[hybrid DFT (HSE06)] barium carbonate [P-421m, no. 113]: unit cell volume = 137.9 Å³, number of formula units Z = 2
[hybrid DFT (HSE06)] weissbergite (TlSbS2) [P-1]: volume of the conventional unit cell (Z = 4) = 461.3 Å³
[hybrid DFT (HSE06)] sodium orthotitanate [P-1, no. 2]: unit cell volume (18 atoms) = 252.7 Å³, volume per atom = 14.04 Å³
[optB86b-vdW] mercury(IV) fluoride [P21/c, no. 14]: unit-cell volume = 144.1 Å³, number of atoms in the cell = 10, volume per atom = 14.41 Å³